DFT results

Within DFT (r2SCAN), orthorhombic SrLiAs (Pnma, No. 62) is found to have an elastic modulus c44 of 42.5 GPa, an elastic modulus c55 of 30.9 GPa and an elastic modulus c66 of 39.5 GPa.

Within r2SCAN+rVV10, monoclinic V2PtTe6 (C2/m, No. 12) is found to have a V/N of 26 Å³/atom.

Within r2SCAN+rVV10, the (101) surface of tetragonal Sn2KCl5 (I4/mcm, No. 140) (top layer half a plane of Cl, then Cl and Sn) is found to have a surface relaxation Δz of the outer Cl atoms (relative to the slab center, outward positive) of 0.01 angstrom.

rhombohedral La2SF4 (R-3m, No. 166) was studied in DFT (r2SCAN), where its formation energy equals -4.1 eV per atom.